First-principles data

r²SCAN predicts that Bi<sub>7</sub>Ir<sub>3</sub>O<sub>18</sub> (space group Cm) has an energy above the convex hull of 15 meV atom⁻¹, an E<sub>coh</sub> of 4.29 eV/atom, an electronic density of states at the Fermi level N(E<sub>F</sub>) of 0.16 per eV per atom, an unrenormalised electronic heat capacity coefficient of 10.6 mJ/(mol K²), a density of 9.90 g/cm3 and a formation energy per atom including spin-orbit coupling of -1.022 eV/atom. r²SCAN gives Sr<sub>5</sub>Rh<sub>3</sub> (space group P6<sub>3</sub>/mcm) an energy above the convex hull of 82 meV atom⁻¹, an E<sub>coh</sub> of 3.29 eV/atom, an electronic density of states at the Fermi level N(E<sub>F</sub>) of 0.50 per eV per atom, an unrenormalised electronic heat capacity coefficient of 9.52 mJ/(mol K²) and a density of 5.41 g/cm3. r²SCAN gives Sc<sub>8</sub>NiGa<sub>2</sub> (space group C2/m) an energy above the convex hull of 86 meV atom⁻¹, an E<sub>coh</sub> of 4.20 eV/atom, an electronic density of states at the Fermi level N(E<sub>F</sub>) of 0.81 per eV per atom, an unrenormalised electronic heat capacity coefficient of 21.1 mJ/(mol K²) and a density of 4.01 g/cm3. r²SCAN predicts that Sr2Au6Sn (space group Fm-3m) has an energy above the convex hull of 38 meV atom⁻¹, an E<sub>coh</sub> of 3.60 eV/atom, an electronic density of states at the Fermi level N(E<sub>F</sub>) of 0.36 per eV per atom, an unrenormalised electronic heat capacity coefficient of 7.65 mJ/(mol K²), a density of 11.43 g/cm3 and a formation energy per atom including spin-orbit coupling of -0.548 eV/atom. r²SCAN predicts that Pd<sub>2</sub>Ag<sub>4</sub>Au<sub>3</sub> (space group C2/m) has an energy above the convex hull of 0.0 meV atom⁻¹, an E<sub>coh</sub> of 3.44 eV/atom, an electronic density of states at the Fermi level N(E<sub>F</sub>) of 0.27 per eV per atom, an unrenormalised electronic heat capacity coefficient of 5.76 mJ/(mol K²), a density of 13.62 g/cm3 and a formation energy per atom including spin-orbit coupling of -0.115 eV/atom. r²SCAN+rVV10 predicts that BaAg<sub>2</sub>Bi<sub>2</sub> (space group P4/nmm) has an energy above the convex hull of 18 meV atom⁻¹, an E<sub>coh</sub> of 3.20 eV/atom, an electronic density of states at the Fermi level N(E<sub>F</sub>) of 0.31 per eV per atom, an unrenormalised electronic heat capacity coefficient of 3.65 mJ/(mol K²), a density of 8.89 g/cm3 and a formation energy per atom including spin-orbit coupling of -0.457 eV/atom. r²SCAN+rVV10 gives Rb<sub>3</sub>Cu<sub>2</sub>HgCl<sub>9</sub> (space group P-3m1) an energy above the convex hull of 28 meV atom⁻¹, an E<sub>coh</sub> of 2.98 eV/atom, an electronic density of states at the Fermi level N(E<sub>F</sub>) of 0.15 per eV per atom, an unrenormalised electronic heat capacity coefficient of 5.2 mJ/(mol K²), a density of 4.11 g/cm3 and a formation energy per atom including spin-orbit coupling of -1.430 eV/atom. r²SCAN+U predicts that SrV<sub>6</sub>O<sub>11</sub> (space group Cmcm) has an energy above the convex hull of 6 meV atom⁻¹, an electronic density of states at the Fermi level N(E<sub>F</sub>) of 0.07 per eV per atom, an unrenormalised electronic heat capacity coefficient of 3.1 mJ/(mol K²) and a density of 4.95 g/cm3. r²SCAN predicts that Pd<sub>6</sub>Pt<sub>2</sub>Sn (space group C2/m) has an energy above the convex hull of 17 meV atom⁻¹, an E<sub>coh</sub> of 4.59 eV/atom, an electronic density of states at the Fermi level N(E<sub>F</sub>) of 0.99 per eV per atom, an unrenormalised electronic heat capacity coefficient of 21.06 mJ/(mol K²), a density of 13.71 g/cm3 and a formation energy per atom including spin-orbit coupling of -0.226 eV/atom. r²SCAN gives SrPdZrS<sub>3</sub> (space group P2<sub>1</sub>/m) an energy above the convex hull of 24 meV atom⁻¹, an E<sub>coh</sub> of 5.14 eV/atom, an electronic density of states at the Fermi level N(E<sub>F</sub>) of 0.13 per eV per atom, an unrenormalised electronic heat capacity coefficient of 1.80 mJ/(mol K²) and a density of 5.01 g/cm3. r²SCAN predicts that Ta<sub>6</sub>W (space group R-3) has an energy above the convex hull of 20 meV atom⁻¹, an E<sub>coh</sub> of 7.98 eV/atom, an electronic density of states at the Fermi level N(E<sub>F</sub>) of 1.04 per eV per atom, an unrenormalised electronic heat capacity coefficient of 17.08 mJ/(mol K²), a density of 17.03 g/cm3 and a formation energy per atom including spin-orbit coupling of -0.020 eV/atom. r²SCAN gives BaCaMg<sub>2</sub>In<sub>2</sub> (space group P-3m1) an energy above the convex hull of 9 meV atom⁻¹, an E<sub>coh</sub> of 2.48 eV/atom, an electronic density of states at the Fermi level N(E<sub>F</sub>) of 0.48 per eV per atom, an unrenormalised electronic heat capacity coefficient of 6.78 mJ/(mol K²) and a density of 4.03 g/cm3.